Simulation summary

compound  space group  system  functional  modulus of rigidity (G) [GPa]  Young modulus [GPa]  lab value
TiTaGaC  R3m  -  DFT (r2SCAN)  128  312  -
Na2OsIr3B4  C2  spin-unpolarized  DFT (r2SCAN)  36  100  -
MgF2  Pbcn  -  DFT (r2SCAN)  53  136  MgF2 (P42/mnm): shear modulus = 53.9 GPa, Young's modulus = 110 GPa
Li2YBO4  I-42m  -  DFT (r2SCAN)  93  236  -
La(CN2)I  P21/m  -  r2SCAN+rVV10  13  34  -
Ce3TiBi5  P63/mcm  -  r2SCAN+rVV10  33  84  -
Rb2MnTe2  Ibam  -  r2SCAN+rVV10  7  19  -
Gd2Pd4PtHg  P4/mmm  -  DFT (r2SCAN)  44  119  -
ScIrGa2  Cmcm  -  DFT (r2SCAN)  37  102  -
chromium gallium carbide MAX phase  -  spin-unpolarized  DFT (r2SCAN)  136  333  -
ScHfAsTe  R3m  -  DFT (r2SCAN)  60  148  -
Na3TiOF5  P21  -  DFT (r2SCAN)  27  69  -
Co3CrO5(OH)3  Pm  -  DFT (r2SCAN)  147  361  -
Tl5ScO4  C2/m  -  r2SCAN+rVV10  13  33  -
GdBiTe  P4/nmm  -  DFT (r2SCAN)  34  87  -
Tb3Ta2B10  C2/m  spin-unpolarized  DFT (PBE)  199  457  -
NaOH (sodium hydroxide)  P21/c  -  r2SCAN+rVV10  21  53  -
Rb2HgSnTe4  I-42m  -  r2SCAN+rVV10  12  30  -
Gd2Pt2Zn  Cmmm  -  DFT (r2SCAN)  25  68  -
ScFe2Si2  Pbcm  spin-unpolarized  DFT (r2SCAN)  89  231  -
MgCd2ZnPo4  I-42m  -  r2SCAN+rVV10  13  34  -
CsTlPb2F6  R3  -  r2SCAN+rVV10  6  18  -
PrNiGe  P63/mmc  -  DFT (PBE)  31.2  84  -
Hf3Ni3Sb4  Amm2  -  r2SCAN+rVV10  59  148  -
HfMoSi  Pnma  -  DFT (r2SCAN)  113  285  -
RbGdSe2  R-3m  -  DFT (r2SCAN)  24  59  -
Ac4Ge3  I-43d  -  DFT (r2SCAN)  25  64  -
MnPd2  Immm  -  DFT (r2SCAN)  52  140  -
SrRuSi  P4/nmm  -  DFT (r2SCAN)  29  68  -
Ga3IrSe3  R3m  -  r2SCAN+rVV10  44  113  -
Th2Ti2Sn2O3  I4/mmm  -  DFT (r2SCAN)  38  104  -
GaPO4  C2221  -  DFT (r2SCAN)  25.2  52.5  -